Simulation summary

| Compound | Symmetry | Functional | Sommerfeld constant [mJ/(mol K²)] |
|---|---|---|---|
| HfNbZn2 | Fm-3m | PBEsol+DMFT | 14.576 |